RuOsSb4 in P2/m | DFT-r2SCAN | mean Bader basin volume (Ru): 18.4 Å³ | mean Bader basin volume (Os): 20.4 Å³ | mean Bader basin volume (Sb): 22.7 Å³
MoCu2O4 in Fddd, No. 70, H_i, under the most favorable growth conditions for the defect | r2SCAN with HSE06 band edges | formation energy with Fermi level in mid gap: 1.39 eV
Mg5Pd6Pt in Immm | DFT-r2SCAN | plasma frequency: 4.90 eV | rms Fermi velocity: 7.35 ×10⁵ m/s | resistivity times mean free path: 15.9 ×10⁻¹⁶ Ω m² | lowest plasma frequency: 4.26 eV | highest plasma frequency: 5.42 eV | resistivity times mean free path along best axis: 12.4 ×10⁻¹⁶ Ω m²
GaMg2SbN4 in Pmn2_1, No. 31, V_Sb | r2SCAN with HSE06 band edges | transition level above valence band (+3/+2): 1.23 eV | transition level below conduction band (+3/+2): 1.41 eV | transition level above valence band (+2/+1): 1.48 eV | transition level below conduction band (+2/+1): 1.16 eV
OsMnSb2O6 in P2_1/c, No. 14 | r2SCAN+U | energy of formation: -1.3 eV per atom
InPt5Pd2 in I4/mmm | DFT-r2SCAN | energy of formation: -0.2 eV per atom
Laves phase Fe3U2Ge in P6_3/mmc, No. 194 | DFT-r2SCAN | volume: 16 Å³ per atom
Bi4GaLa2 in P-4m2, No. 115 | r2SCAN+rVV10 (remark: metallic, and in good metals electrons carry most of the heat) | bulk over shear modulus: 2.31 | longitudinal sound speed: 3.07 km/s | transverse sound speed: 1.61 km/s | mean sound speed: 1.80 km/s | Debye temperature: 171 K | minimum lattice thermal conductivity: 0.35 W/(m K)
C3H2N6O2 in P2_12_12_1, No. 19 | r2SCAN+rVV10 | mean electron mass: 15.00 electron masses
GaCo2Ta2Sb in I-42d, No. 122, at T = 300 K | DFT-r2SCAN | lattice thermal conductivity (a): 17 W/(m K) | lattice thermal conductivity (b): 17 W/(m K) | lattice thermal conductivity (c): 15 W/(m K)
α-PbO2-type SnO2 in Pbcn, No. 60, (023) surface, SnO2-terminated, with SnO2 beneath | DFT-r2SCAN | surface energy: 1.8 J/m²
Y2PtAgGa4 in Amm2 | DFT-r2SCAN | interband ε2 (3 eV): 15 | interband ε2 (5 eV): 9.2
SnPt6Rh2 in P4_2/mnm, No. 136 | DFT-r2SCAN | states at the Fermi level per eV per atom of its element (Rh 4d): 1.42 | states at the Fermi level per eV per atom of its element (Pt 5d): 0.87 | states at the Fermi level per eV per atom of its element (Sn 5s): 0.069 | states at the Fermi level per eV per atom of its element (Sn 5p): 0.11
BaAuScTe2Se in Cmcm | DFT-HSE06 | computed least direct gap: 1.30 eV | computed band gap with spin-orbit coupling: 0.90 eV | computed least direct gap with spin-orbit coupling: 1.16 eV
PtBr2Cl6 in C2/c | r2SCAN+rVV10 | energy above hull: 52 meV/atom | cohesive energy: 2.25 eV/atom | density: 3.96 g/cm³ | formation energy with spin-orbit coupling: -0.371 eV/atom
Mn6SrO12 in C2/m, No. 12 | r2SCAN+U | energy above hull: 0.0 meV/atom | density: 4.89 g/cm³